AsTeSe [P1, No. 1]
functional: optB86b-vdW
density: 5.45 g/cm³

SrRuO$_4$F [C2/m, No. 12]
functional: SevenNet-l3i5 (machine-learned potential)
remark: without LO-TO splitting
top optical phonon: 870 cm-1

Y$_2$Mn$_{12}$GaGe$_{11}$ [P6mm, No. 183]
functional: r2SCAN
states at the Fermi level per eV per atom of its element (Y 4d): 0.28
states at the Fermi level per eV per atom of its element (Mn 3d): 0.50
states at the Fermi level per eV per atom of its element (Ga 4s): 0.027
states at the Fermi level per eV per atom of its element (Ga 4p): 0.24
states at the Fermi level per eV per atom of its element (Ge 4s): 0.009
states at the Fermi level per eV per atom of its element (Ge 4p): 0.12

CsK2AsO4 [I-42m], (100) surface, 15.9 Å film
functional: HSE03
theoretical band gap: 4.19 eV

CsRb$_2$Au$_3$ [P4/mmm, No. 123]
functional: PBEsol
elastic constant C33: 22.69 GPa
elastic constant C44: 11.42 GPa
Poisson's ratio (Hill average): 0.271
longitudinal speed of sound in a polycrystal: 1.931 km/s
transverse speed of sound in a polycrystal: 1.081 km/s
elastic Debye temperature: 110.9 K

V$_3$Si$_2$O$_8$ [Cmce, No. 64]
functional: HSE06
net moment: 0.00 μB/atom

K2OsI2Cl4 [C2/m]
functional: r2SCAN+rVV10
theoretical least direct gap: 0.49 eV
theoretical band gap with spin-orbit coupling: 0.21 eV

ThPt2Si2 [P4/nmm]
functional: r2SCAN
reflectance (450 nm): 44 %
reflectance (550 nm): 48 %
reflectance (633 nm): 49 %
reflectance (650 nm): 48 %